Computed values

With MACE-MPA-0 (machine-learned potential), we obtain for monoclinic B3Ga2N2P3 (space group Cm) a unit cell volume (20 atoms) of 251.3 Å³.

With GFN1-xTB (tight binding), we obtain for orthorhombic B7InN4P4 (space group Pmm2) a conventional cell volume (16 atoms) of 200.1 Å³.

Calculations on hexagonal Ti2SnO (titanium tin oxide) (space group P63/mmc) with DFT (PBEsol) yield a unit cell volume of 114.5 Å³, a number of formula units Z of 2 and a volume per atom of 14.32 Å³.

Calculations on cubic V6RhSi (vanadium rhodium silicide) (space group Pm-3) with DFT-LDA yield a volume of the unit cell (Z = 1) of 100.4 Å³.

With r2SCAN meta-GGA, we obtain for tetragonal Fe-Ir-Al compound FeIr4Al3 (space group P4/mmm) a cell volume of 107.6 Å³ and a number of formula units Z of 1.

Calculations on orthorhombic SrCaPb2S4 (strontium calcium lead sulfide) (space group Imma) with r2SCAN meta-GGA yield a cell volume V of 839.1 Å³, a number of formula units Z of 4 and a volume per atom of 26.22 Å³.

Calculations on cubic Li-Co-Sc compound LiCoSc2 (space group Fm-3m) with r2SCAN meta-GGA yield a unit cell volume of 263.9 Å³ and a number of formula units Z of 4.

Calculations on monoclinic C10H13Cl3N4Ni (space group Cc) with r2SCAN+rVV10 yield a cell volume (124 atoms) of 1343 Å³ and a volume per atom of 10.83 Å³.

With r2SCAN meta-GGA, we obtain for triclinic AlBaO4 (space group P1) a cell volume V (24 atoms) of 373.9 Å³.

With DFT (PBEsol), we obtain for monoclinic B3In3N8Sc2 (space group Pm) a cell volume of 179.1 Å³ and a number of formula units Z of 1.

Calculations on half-Heusler CoSbZr with revPBE+D3 yield a unit cell volume of 215.9 Å³ and a number of formula units Z of 4.

With r2SCAN meta-GGA, we obtain for triclinic Na3SrBiO5 (sodium strontium bismuth oxide) (space group P-1) a volume of the unit cell (Z = 2) of 284.2 Å³ and a volume per atom of 14.21 Å³.

With r2SCAN meta-GGA, we obtain for thiospinel CuRh2S4 a cell volume V of 943.0 Å³ and a number of atoms in the cell of 56.

With PET-OMat-S (machine-learned potential), we obtain for Na2TaNbAs4 (space group C2/m) (remark: doubtful: it relaxed to a cell whose proportions differ from the given one's by over 8%) a volume of the unit cell of 333.5 Å³ and a number of atoms in the cell of 16.

With vdW-DF3-opt2, we obtain for monoclinic SeTe2Zr (space group P21/m) a cell volume of 218.5 Å³ and a number of formula units Z of 2.

Calculations on hexagonal TaCrMo2N4 (tantalum chromium molybdenum nitride) (space group P-6m2) with PET-OMat-S (machine-learned potential) yield a unit cell volume of 78.83 Å³ and a number of formula units Z of 1.